Computed values

| Compound | Symmetry | System | Theory | Remark | Result |
|---|---|---|---|---|---|
| HgVO3 | P-1 | hole carriers | HSE06 + SOC | - | Seebeck coefficient at 300 K and a carrier concentration of 1e+18 cm⁻³ 595 μV K⁻¹; Seebeck coefficient at 300 K and a carrier concentration of 1e+19 cm⁻³ 397 μV K⁻¹; Seebeck coefficient at 300 K and a carrier concentration of 1e+20 cm⁻³ 200 μV K⁻¹; Seebeck coefficient at 300 K and a carrier concentration of 1e+21 cm⁻³ 39 μV K⁻¹ |
| RbMnO4 (rubidium permanganate) | Pnma | hole carriers | HSE06 + SOC | The holes are so heavy that they may hop rather than move in bands, which the calculation assumes | Seebeck coefficient at 300 K and a carrier concentration of 1e+18 cm⁻³ 752 μV K⁻¹; Seebeck coefficient at 300 K and a carrier concentration of 1e+19 cm⁻³ 553 μV K⁻¹; Seebeck coefficient at 300 K and a carrier concentration of 1e+20 cm⁻³ 355 μV K⁻¹; Seebeck coefficient at 300 K and a carrier concentration of 1e+21 cm⁻³ 162 μV K⁻¹ |
| ZnMoTeO6 | P21212 | hole carriers | r²SCAN + SOC | - | Seebeck coefficient at 300 K and a carrier concentration of 1e+18 cm⁻³ 783 μV K⁻¹; Seebeck coefficient at 300 K and a carrier concentration of 1e+19 cm⁻³ 584 μV K⁻¹; Seebeck coefficient at 300 K and a carrier concentration of 1e+20 cm⁻³ 387 μV K⁻¹; Seebeck coefficient at 300 K and a carrier concentration of 1e+21 cm⁻³ 193 μV K⁻¹ |
| defect chalcopyrite cadmium gallium telluride | - | hole carriers | r²SCAN + SOC | - | Seebeck coefficient at 300 K and a carrier concentration of 1e+18 cm⁻³ 398 μV K⁻¹; Seebeck coefficient at 300 K and a carrier concentration of 1e+19 cm⁻³ 227 μV K⁻¹; Seebeck coefficient at 300 K and a carrier concentration of 1e+20 cm⁻³ 119 μV K⁻¹; Seebeck coefficient at 300 K and a carrier concentration of 1e+21 cm⁻³ 39 μV K⁻¹ |
| MgGaRhO4 | Imma | hole carriers | r²SCAN + SOC | The undoped crystal's own electrons and holes change the coefficient by 10 μV/K or more up to 10¹⁸ per cm³ at 900 K, and the second set's often at heavier doping and lower temperature too. Those values hang on the gap, and on giving electrons and holes the same relaxation time. r2SCAN usually makes a gap too narrow. HSE06 gives these bands a gap of 2.60 eV | Seebeck coefficient at 300 K and a carrier concentration of 1e+18 cm⁻³ 579 μV K⁻¹; Seebeck coefficient at 300 K and a carrier concentration of 1e+19 cm⁻³ 382 μV K⁻¹; Seebeck coefficient at 300 K and a carrier concentration of 1e+20 cm⁻³ 194 μV K⁻¹; Seebeck coefficient at 300 K and a carrier concentration of 1e+21 cm⁻³ 59 μV K⁻¹ |
| CdSeO4 (cadmium selenate) | Pmn21 | conduction electrons | r²SCAN + SOC | - | Seebeck coefficient at 300 K and a carrier concentration of 1e+18 cm⁻³ -360 μV K⁻¹; Seebeck coefficient at 300 K and a carrier concentration of 1e+19 cm⁻³ -174 μV K⁻¹; Seebeck coefficient at 300 K and a carrier concentration of 1e+20 cm⁻³ -50 μV K⁻¹ |
| MgZrO3 (magnesium zirconate) | R-3 | conduction electrons | HSE06 + SOC | - | Seebeck coefficient at 300 K and a carrier concentration of 1e+18 cm⁻³ -789 μV K⁻¹; Seebeck coefficient at 300 K and a carrier concentration of 1e+19 cm⁻³ -591 μV K⁻¹; Seebeck coefficient at 300 K and a carrier concentration of 1e+20 cm⁻³ -392 μV K⁻¹; Seebeck coefficient at 300 K and a carrier concentration of 1e+21 cm⁻³ -194 μV K⁻¹ |
| In2SiTe | I-42d | electrons | r²SCAN + SOC | The undoped crystal's own electrons and holes change the coefficient by 10 μV/K or more up to 10¹⁸ per cm³ at 900 K, and the second set's often at heavier doping and lower temperature too. Those values hang on the gap, and on giving electrons and holes the same relaxation time. r2SCAN usually makes a gap too narrow. HSE06 gives these bands a gap of 0.98 eV | Seebeck coefficient at 300 K and a carrier concentration of 1e+18 cm⁻³ -158 μV K⁻¹; Seebeck coefficient at 300 K and a carrier concentration of 1e+19 cm⁻³ -59 μV K⁻¹; Seebeck coefficient at 300 K and a carrier concentration of 1e+20 cm⁻³ -86 μV K⁻¹ |
| AgMgF3 | R-3c | conduction electrons | HSE06 + SOC | - | Seebeck coefficient at 300 K and a carrier concentration of 1e+18 cm⁻³ -403 μV K⁻¹; Seebeck coefficient at 300 K and a carrier concentration of 1e+19 cm⁻³ -212 μV K⁻¹; Seebeck coefficient at 300 K and a carrier concentration of 1e+20 cm⁻³ -67 μV K⁻¹ |
| InV3O9 | C2/c | electrons | HSE06 + SOC | - | Seebeck coefficient at 300 K and a carrier concentration of 1e+18 cm⁻³ -665 μV K⁻¹; Seebeck coefficient at 300 K and a carrier concentration of 1e+19 cm⁻³ -467 μV K⁻¹; Seebeck coefficient at 300 K and a carrier concentration of 1e+20 cm⁻³ -271 μV K⁻¹; Seebeck coefficient at 300 K and a carrier concentration of 1e+21 cm⁻³ -87 μV K⁻¹ |
| YNbN2 | P63/mmc | conduction electrons | HSE06 + SOC | - | Seebeck coefficient at 300 K and a carrier concentration of 1e+18 cm⁻³ -468 μV K⁻¹; Seebeck coefficient at 300 K and a carrier concentration of 1e+19 cm⁻³ -273 μV K⁻¹; Seebeck coefficient at 300 K and a carrier concentration of 1e+20 cm⁻³ -106 μV K⁻¹; Seebeck coefficient at 300 K and a carrier concentration of 1e+21 cm⁻³ -31 μV K⁻¹ |
| zincblende magnesium telluride | - | conduction electrons | HSE06 + SOC | - | Seebeck coefficient at 300 K and a carrier concentration of 1e+18 cm⁻³ -279 μV K⁻¹; Seebeck coefficient at 300 K and a carrier concentration of 1e+19 cm⁻³ -113 μV K⁻¹; Seebeck coefficient at 300 K and a carrier concentration of 1e+20 cm⁻³ -76 μV K⁻¹ |
| BaZr(AsO4)2 | C2/m | conduction electrons | r²SCAN + SOC | - | Seebeck coefficient at 300 K and a carrier concentration of 1e+18 cm⁻³ -572 μV K⁻¹; Seebeck coefficient at 300 K and a carrier concentration of 1e+19 cm⁻³ -374 μV K⁻¹; Seebeck coefficient at 300 K and a carrier concentration of 1e+20 cm⁻³ -177 μV K⁻¹; Seebeck coefficient at 300 K and a carrier concentration of 1e+21 cm⁻³ -29 μV K⁻¹ |
| BaBi2Se4 | Cmcm | conduction electrons | r²SCAN + SOC | The undoped crystal's own electrons and holes change the coefficient by 10 μV/K or more up to 10¹⁸ per cm³ at 600 K and up to 10¹⁹ at 900 K, and the second set's often at heavier doping and lower temperature too. Those values hang on the gap, and on giving electrons and holes the same relaxation time. r2SCAN usually makes a gap too narrow. HSE06 gives these bands a gap of 0.38 eV | Seebeck coefficient at 300 K and a carrier concentration of 1e+18 cm⁻³ -256 μV K⁻¹; Seebeck coefficient at 300 K and a carrier concentration of 1e+19 cm⁻³ -105 μV K⁻¹; Seebeck coefficient at 300 K and a carrier concentration of 1e+20 cm⁻³ -39 μV K⁻¹ |
| ordered In0.875Ga0.125P | F-43m | conduction electrons | HSE06 + SOC | - | Seebeck coefficient at 300 K and a carrier concentration of 1e+18 cm⁻³ -208 μV K⁻¹; Seebeck coefficient at 300 K and a carrier concentration of 1e+19 cm⁻³ -68 μV K⁻¹ |
| Sc2Se3 (scandium(III) selenide) | Fddd | hole carriers | HSE06 + SOC | - | Seebeck coefficient at 300 K and a carrier concentration of 1e+18 cm⁻³ 443 μV K⁻¹; Seebeck coefficient at 300 K and a carrier concentration of 1e+19 cm⁻³ 250 μV K⁻¹; Seebeck coefficient at 300 K and a carrier concentration of 1e+20 cm⁻³ 90 μV K⁻¹ |
| KNaTe | Pnma | hole carriers | r²SCAN + SOC | - | Seebeck coefficient at 300 K and a carrier concentration of 1e+18 cm⁻³ 542 μV K⁻¹; Seebeck coefficient at 300 K and a carrier concentration of 1e+19 cm⁻³ 348 μV K⁻¹; Seebeck coefficient at 300 K and a carrier concentration of 1e+20 cm⁻³ 180 μV K⁻¹; Seebeck coefficient at 300 K and a carrier concentration of 1e+21 cm⁻³ 58 μV K⁻¹ |
| ordered ZnSe0.875S0.125 | F-43m | hole carriers | r²SCAN + SOC | - | Seebeck coefficient at 300 K and a carrier concentration of 1e+18 cm⁻³ 502 μV K⁻¹; Seebeck coefficient at 300 K and a carrier concentration of 1e+19 cm⁻³ 307 μV K⁻¹; Seebeck coefficient at 300 K and a carrier concentration of 1e+20 cm⁻³ 134 μV K⁻¹; Seebeck coefficient at 300 K and a carrier concentration of 1e+21 cm⁻³ 49 μV K⁻¹ |
| Sr3ZnPtO6 | R-3c | hole carriers | r²SCAN + SOC | - | Seebeck coefficient at 300 K and a carrier concentration of 1e+18 cm⁻³ 736 μV K⁻¹; Seebeck coefficient at 300 K and a carrier concentration of 1e+19 cm⁻³ 537 μV K⁻¹; Seebeck coefficient at 300 K and a carrier concentration of 1e+20 cm⁻³ 340 μV K⁻¹; Seebeck coefficient at 300 K and a carrier concentration of 1e+21 cm⁻³ 146 μV K⁻¹ |
| Mg6Se5S | C2/m | conduction electrons | HSE06 + SOC | - | Seebeck coefficient at 300 K and a carrier concentration of 1e+18 cm⁻³ -435 μV K⁻¹; Seebeck coefficient at 300 K and a carrier concentration of 1e+19 cm⁻³ -242 μV K⁻¹; Seebeck coefficient at 300 K and a carrier concentration of 1e+20 cm⁻³ -85 μV K⁻¹ |
| ordered In0.5Al0.5F2 | C2/c | hole carriers | r²SCAN + SOC | - | Seebeck coefficient at 300 K and a carrier concentration of 1e+18 cm⁻³ 596 μV K⁻¹; Seebeck coefficient at 300 K and a carrier concentration of 1e+19 cm⁻³ 398 μV K⁻¹; Seebeck coefficient at 300 K and a carrier concentration of 1e+20 cm⁻³ 201 μV K⁻¹; Seebeck coefficient at 300 K and a carrier concentration of 1e+21 cm⁻³ 41 μV K⁻¹ |
| AgVTeO6 | P-31c | conduction electrons | HSE06 + SOC | - | Seebeck coefficient at 300 K and a carrier concentration of 1e+18 cm⁻³ -540 μV K⁻¹; Seebeck coefficient at 300 K and a carrier concentration of 1e+19 cm⁻³ -344 μV K⁻¹; Seebeck coefficient at 300 K and a carrier concentration of 1e+20 cm⁻³ -165 μV K⁻¹; Seebeck coefficient at 300 K and a carrier concentration of 1e+21 cm⁻³ -37 μV K⁻¹ |
| CdSiAsP | Cc | conduction electrons | r²SCAN + SOC | - | Seebeck coefficient at 300 K and a carrier concentration of 1e+18 cm⁻³ -371 μV K⁻¹; Seebeck coefficient at 300 K and a carrier concentration of 1e+19 cm⁻³ -184 μV K⁻¹; Seebeck coefficient at 300 K and a carrier concentration of 1e+20 cm⁻³ -67 μV K⁻¹; Seebeck coefficient at 300 K and a carrier concentration of 1e+21 cm⁻³ -46 μV K⁻¹ |
| monoclinic Ba2BiTaO6 | - | hole carriers | r²SCAN + SOC | - | Seebeck coefficient at 300 K and a carrier concentration of 1e+18 cm⁻³ 487 μV K⁻¹; Seebeck coefficient at 300 K and a carrier concentration of 1e+19 cm⁻³ 293 μV K⁻¹; Seebeck coefficient at 300 K and a carrier concentration of 1e+20 cm⁻³ 129 μV K⁻¹; Seebeck coefficient at 300 K and a carrier concentration of 1e+21 cm⁻³ 42 μV K⁻¹ |
| BN (boron nitride) | Fmm2 | hole carriers | HSE06 + SOC | - | Seebeck coefficient at 300 K and a carrier concentration of 1e+18 cm⁻³ 552 μV K⁻¹; Seebeck coefficient at 300 K and a carrier concentration of 1e+19 cm⁻³ 355 μV K⁻¹; Seebeck coefficient at 300 K and a carrier concentration of 1e+20 cm⁻³ 171 μV K⁻¹; Seebeck coefficient at 300 K and a carrier concentration of 1e+21 cm⁻³ 53 μV K⁻¹ |
| LaBiO3 | R-3 | hole carriers | r²SCAN + SOC | - | Seebeck coefficient at 300 K and a carrier concentration of 1e+18 cm⁻³ 659 μV K⁻¹; Seebeck coefficient at 300 K and a carrier concentration of 1e+19 cm⁻³ 461 μV K⁻¹; Seebeck coefficient at 300 K and a carrier concentration of 1e+20 cm⁻³ 267 μV K⁻¹; Seebeck coefficient at 300 K and a carrier concentration of 1e+21 cm⁻³ 99 μV K⁻¹ |
| BaInTaO5 | C2/c | conduction electrons | r²SCAN + SOC | - | Seebeck coefficient at 300 K and a carrier concentration of 1e+18 cm⁻³ -401 μV K⁻¹; Seebeck coefficient at 300 K and a carrier concentration of 1e+19 cm⁻³ -211 μV K⁻¹; Seebeck coefficient at 300 K and a carrier concentration of 1e+20 cm⁻³ -68 μV K⁻¹ |
| SrSnF6 | Fm-3m | conduction electrons | HSE06 + SOC | - | Seebeck coefficient at 300 K and a carrier concentration of 1e+18 cm⁻³ -443 μV K⁻¹; Seebeck coefficient at 300 K and a carrier concentration of 1e+19 cm⁻³ -250 μV K⁻¹; Seebeck coefficient at 300 K and a carrier concentration of 1e+20 cm⁻³ -90 μV K⁻¹; Seebeck coefficient at 300 K and a carrier concentration of 1e+21 cm⁻³ -21 μV K⁻¹ |
| β-tellurium dioxide | Pbca | hole carriers | HSE06 + SOC | - | Seebeck coefficient at 300 K and a carrier concentration of 1e+18 cm⁻³ 534 μV K⁻¹; Seebeck coefficient at 300 K and a carrier concentration of 1e+19 cm⁻³ 340 μV K⁻¹; Seebeck coefficient at 300 K and a carrier concentration of 1e+20 cm⁻³ 175 μV K⁻¹; Seebeck coefficient at 300 K and a carrier concentration of 1e+21 cm⁻³ 78 μV K⁻¹ |
| Ag2CdSiTeS3 | Cm | electrons | HSE06 + SOC | - | Seebeck coefficient at 300 K and a carrier concentration of 1e+18 cm⁻³ -289 μV K⁻¹; Seebeck coefficient at 300 K and a carrier concentration of 1e+19 cm⁻³ -118 μV K⁻¹; Seebeck coefficient at 300 K and a carrier concentration of 1e+20 cm⁻³ -31 μV K⁻¹ |
| TmCuPb | P63mc | hole carriers | r²SCAN + SOC | The undoped crystal's own electrons and holes change the coefficient by 10 μV/K or more up to 10²⁰ per cm³ at 300 K, up to 10²¹ at 600 K and up to 10²¹ at 900 K, and the second set's often at heavier doping and lower temperature too. Those values, of which some even have their sign reversed, hang on the overlap, and on giving electrons and holes the same relaxation time. r2SCAN can close a real gap. In the DFT code and without spin-orbit coupling, HSE06 gives these bands no gap | Seebeck coefficient at 300 K and a carrier concentration of 1e+18 cm⁻³ -14 μV K⁻¹; Seebeck coefficient at 300 K and a carrier concentration of 1e+19 cm⁻³ -14 μV K⁻¹; Seebeck coefficient at 300 K and a carrier concentration of 1e+20 cm⁻³ -14 μV K⁻¹; Seebeck coefficient at 300 K and a carrier concentration of 1e+21 cm⁻³ 4 μV K⁻¹ |
| Ag2Sc2ZrS6 | P-31m | conduction electrons | HSE06 + SOC | - | Seebeck coefficient at 300 K and a carrier concentration of 1e+18 cm⁻³ -560 μV K⁻¹; Seebeck coefficient at 300 K and a carrier concentration of 1e+19 cm⁻³ -363 μV K⁻¹; Seebeck coefficient at 300 K and a carrier concentration of 1e+20 cm⁻³ -179 μV K⁻¹; Seebeck coefficient at 300 K and a carrier concentration of 1e+21 cm⁻³ -53 μV K⁻¹ |